Simulation summary

| Formula | Symmetry | System | Theory | Remark | Conduction band minimum below the vacuum level [eV] |
|---|---|---|---|---|---|
| cubic Yb₂MgS₄(110) surface | Fd3̄m | YbMgS₂-terminated, with YbS₂ beneath, from the bulk band edges | r²SCAN | - | 5.8 |
| orthorhombic La₃NbO₇(110) surface | Cmcm | terminated by half a layer of O, with 3 O beneath, from the bulk band edges | HSE06 | - | 2.6 |
| monoclinic BiSb₂GaSe₆ | Cm | atomically thin sheet, 3 layers | r²SCAN+rVV10 | doubtful | 5.1 |
| orthorhombic Ag₃(NO₃)₂(N₃) | Cmc2₁ | (100) slab, AgN₃-terminated, with O beneath, from the bulk band edges | HSE06 | - | 2.9 |
| monoclinic Ba₂Cd(BO₃)₂(001) surface | C2/m | Ba-terminated, with 2 O beneath, from the bulk band edges | HSE06 | - | 0.0 |
| rhombohedral MgIn₂TiO₆(112̄0) surface | R3 | O-terminated, with O and O beneath, from the bulk band edges | r²SCAN | - | 3.7 |
| chalcopyrite AgAlTe₂(102) surface | - | Te-terminated, with Ag₂Al₂Te₂ beneath, from the bulk band edges | r²SCAN+rVV10 | - | 3.7 |
| rhombohedral Cs₂Cu₃ZrF₁₂(0001) surface | R3̄m | terminated by 3 F, with 3 Cu beneath, from the bulk band edges | r²SCAN | - | 5.1 |
| rhombohedral Sc₃AlO₆(112̄0) surface | R3̄ | terminated by half a layer of Sc, with O beneath, from the bulk band edges | HSE06 | - | -1.2 |
| Mg2ZnS2Se | Cmc21 | (100) surface, 11.9 Å film | r²SCAN | - | 2.8 |
| MgZnSi2P4 | I-4 | (110) surface, ending in P over ZnSi, from the bulk band edges | HSE06 | - | 4.1 |
| rhombohedral SbI₃(0001) surface | R3̄ | terminated by 3 I, with 2 Sb beneath, from the bulk band edges | HSE06 | - | 3.8 |